Calculated properties

* Hg impurity in 400-nm-thick Ga₁₇In₁₉N₃₆ with a doping concentration of 5 × 10¹⁶ cm⁻³: VASP (PBE+U) level above the valence edge 0.7093 eV, open-circuit voltage 1.10 V